TiTl₂F₆ in P3̄m1, No. 164
functional: LDA
conventional cell volume: 131.5 Å³
number of atoms in the cell: 9